r2SCAN meta-GGA gives Y3Pd7Ga4 in C2/m, No. 12 a real part ε1 of the complex permittivity for 633 nm light of -4.1 and an Im(ε) at 633 nm of 18. r2SCAN meta-GGA predicts that Zr2P in Pnma, No. 62 has a real part ε1 of the complex permittivity for 633 nm light of 0.98 and an Im(ε) at 633 nm of 20. r2SCAN meta-GGA gives Rh6Ga5 in Immm, No. 71 a real part ε1 of the complex permittivity for 633 nm light of -0.38 and an Im(ε) at 633 nm of 16. r2SCAN meta-GGA predicts that CuAgAuZn in I-4m2 has a real part ε1 of the complex permittivity for 633 nm light of -17 and an Im(ε) at 633 nm of 2.1. r2SCAN meta-GGA gives Sr2CaAu4Zn3 in P-4m2 a real part ε1 of the complex permittivity for 633 nm light of -11 and an Im(ε) at 633 nm of 13. r2SCAN meta-GGA gives ZrRhPdIn in F-43m, No. 216 a real part ε1 of the complex permittivity for 633 nm light of 7.5 and an Im(ε) at 633 nm of 12. r2SCAN meta-GGA gives Sr2Pd3Ga4Si in P-4m2, No. 115 a real part ε1 of the complex permittivity for 633 nm light of -8.8 and an Im(ε) at 633 nm of 16. r2SCAN meta-GGA predicts that Ti3Ru2Ag in P4/mmm has a real part ε1 of the complex permittivity for 633 nm light of 9.6 and an Im(ε) at 633 nm of 28.